Compound  Space group  System  Method  Result
AuAlS2 (gold aluminum sulfide)  R-3m  -1% biaxial strain in the (0001) plane  r2SCAN meta-GGA  computed minimum direct band gap 2.458 eV
Cs6K3GaSb4 (cesium potassium gallium antimonide)  P6_3/mmc  -  r2SCAN+rVV10  occupation n_5p per Cs atom 6.0; centroid of the occupied Cs 5p PDOS (E_VBM = 0) -9.85 eV; occupation n_3p per K atom 6.0; centroid of the occupied K 3p PDOS (E_VBM = 0) -14.76 eV; occupation n_4s per Ga atom 1.2; centroid of the occupied Ga 4s PDOS (E_VBM = 0) -6.06 eV